DFT results

Q: What does r2SCAN give for orthorhombic Li3Rb2Cl5 [Immm]?
A: The electron DOS mass m_de is 0.62 m_e, the conduction-band effective DOS at 300 K is 1.2e+19 cm⁻³, the gap to the next-higher conduction band is 1.38 eV, the effective mass of a hole (m*_h) is 6.6 m_e, the hole DOS mass m_dh is 11 m_e and the effective density of states for holes at T = 300 K is 9.6e+20 cm⁻³.

Q: What does r2SCAN+U give for trigonal TiCeSbO6 [P312]?
A: The electron DOS mass m_de is 1.2 m_e, the conduction-band effective DOS at 300 K is 3.2e+19 cm⁻³, the ΔE to next CB (same spin) is 0.64 eV, the energy offset to the CBM of the other spin channel is 0.01 eV, the hole DOS mass m_dh is 30 m_e and the effective density of states for holes at T = 300 K is 4.2e+21 cm⁻³.

Task: estimate the r2SCAN+rVV10 result for monoclinic ThSrRb2S4 [P2/m].
Answer: electron DOS mass m_de 0.92 m_e, conduction-band effective DOS at 300 K 2.2e+19 cm⁻³, gap to the next-higher conduction band 0.92 eV, effective mass of a hole (m*_h) 1.3 m_e, hole DOS mass m_dh 1.6 m_e and effective density of states for holes at T = 300 K 5.3e+19 cm⁻³

Task: estimate the r2SCAN+rVV10 result for monoclinic CuK2AsCl6 [C2].
Answer: electron DOS mass m_de 0.59 m_e, conduction-band effective DOS at 300 K 1.1e+19 cm⁻³, gap to the next-higher conduction band 1.44 eV, effective mass of a hole (m*_h) 1.3 m_e, hole DOS mass m_dh 1.3 m_e and effective density of states for holes at T = 300 K 3.5e+19 cm⁻³

Q: What does r2SCAN+rVV10 give for monoclinic YPrTl2Se4 [P2/m]?
A: The electron DOS mass m_de is 1.2 m_e, the conduction-band effective DOS at 300 K is 3.2e+19 cm⁻³, the gap to the next-higher conduction band is 0.12 eV, the effective mass of a hole (m*_h) is 0.28 m_e, the hole DOS mass m_dh is 0.29 m_e and the effective density of states for holes at T = 300 K is 4e+18 cm⁻³.

Task: estimate the r2SCAN+U result for tetragonal PuMnCeO6 [P42nm].
Answer: electron DOS mass m_de 22 m_e, conduction-band effective DOS at 300 K 2.6e+21 cm⁻³, ΔE to next CB (same spin) 0.00 eV, energy offset to the CBM of the other spin channel 0.51 eV, effective mass of a hole (m*_h) 2.1 m_e and hole DOS mass m_dh 1.3 m_e

Task: estimate the r2SCAN+rVV10 result for monoclinic C6H17BClN [P21].
Answer: electron DOS mass m_de 1.2 m_e, conduction-band effective DOS at 300 K 3.3e+19 cm⁻³, gap to the next-higher conduction band 0.37 eV, effective mass of a hole (m*_h) 12 m_e, hole DOS mass m_dh 14 m_e and effective density of states for holes at T = 300 K 1.3e+21 cm⁻³

Q: What does r2SCAN give for rhombohedral Be3YAs3 [R-3]?
A: The electron DOS mass m_de is 1.8 m_e, the conduction-band effective DOS at 300 K is 5.9e+19 cm⁻³, the gap to the next-higher conduction band is 0.40 eV, the effective mass of a hole (m*_h) is 0.29 m_e, the hole DOS mass m_dh is 0.51 m_e and the effective density of states for holes at T = 300 K is 9.1e+18 cm⁻³.